DFT results

[r2SCAN+rVV10] carbon (0001) [P63/mmc]/cesium germanium iodide (11-20) [R3m] stack: minimum atom–atom distance between film and substrate = 3.67 Å, interfacial dipole shift = -0.0711 eV
[r2SCAN+rVV10 with HSE06 band edges] copper (110) [Fm-3m] on a zirconia (110) [Fm-3m] substrate (remark: this method failed a lab check: a barrier's change between two metals on one substrate): φ_Bn = 1.21 eV, φ_Bp = 3.78 eV; vs experimental value: Cu on ZrO2: Schottky barrier for electrons = 3.25 eV (ALD film on (100) Si, internal photoemission)
[HSE06 hybrid DFT] Sr5As2OS [P4/mmm]: calculated electronic band gap = 1.80 eV
[r2SCAN+rVV10 shifted to the HSE06 gap] Na2ScNpTe4 [#10]: long-wavelength refractive index = 2.73, ion-clamped dielectric constant = 7.47, index of refraction at 589 nm = 3.41, static electronic birefringence = 0.305, birefringence at a wavelength of 589 nm = 0.921, lowest photon energy with direct absorption coefficient α_dir ≥ 1 μm⁻¹ = 1.79 eV